DFT results

hybrid DFT (HSE06) predicts that monoclinic cesium actinium plutonium oxide (Cs2Ac2PuO6) (space group #12) has a calculated band gap of 3.21 eV.